DFT results

YSc3Al2N6 (space group Pm) by r2SCAN => unit cell volume (12 atoms) 139.7 Å³